Calculated properties

PdTcI6 [C2/m, #12] was studied in r2SCAN+rVV10, where its energy above hull equals 37 meV/atom, its cohesive energy equals 2.68 eV/atom, its density equals 5.87 g/cm³ and its formation energy with spin-orbit coupling equals -0.190 eV/atom.
Na4BaSb2 [R-3m, #166] was studied in r2SCAN+rVV10, where its energy above hull equals 13 meV/atom, its cohesive energy equals 2.53 eV/atom, its density equals 3.61 g/cm³ and its formation energy with spin-orbit coupling equals -0.765 eV/atom.
Within r2SCAN+U, YCoTeO6 [P-31c, #163] is found to have an energy above hull of 0.0 meV/atom, a density of 5.79 g/cm³ and a formation energy with spin-orbit coupling of -2.070 eV/atom.
Within r2SCAN+U, NiP4O11 [P-1, #2] is found to have an energy above hull of 6 meV/atom and a density of 3.04 g/cm³.
K2MgSiTe4 [I-42m, #121] was studied in r2SCAN+rVV10, where its energy above hull equals 0.0 meV/atom, its cohesive energy equals 3.19 eV/atom, its density equals 4.13 g/cm³ and its formation energy with spin-orbit coupling equals -0.868 eV/atom.
Within r2SCAN+rVV10, Cs2Ag2ZrSe2S2 [C2, #5] is found to have an energy above hull of 23 meV/atom, a cohesive energy of 4.03 eV/atom and a density of 4.91 g/cm³.
Ag2S [P4/nmm] was studied in r2SCAN, where its energy above hull equals 15 meV/atom, its cohesive energy equals 3.01 eV/atom and its density equals 6.08 g/cm³. In the lab, Ag2S (P21/c) shows a cohesive energy of 3.03 eV per atom (heats of formation). In the lab, Ag2S (β, acanthite, P21/c) shows a density of 7.326 g/cm³.
Pu2P3N7 [P21212, #18] was studied in r2SCAN, where its energy above hull equals 0.0 meV/atom, its cohesive energy equals 5.30 eV/atom, its density equals 7.83 g/cm³ and its formation energy with spin-orbit coupling equals -1.108 eV/atom.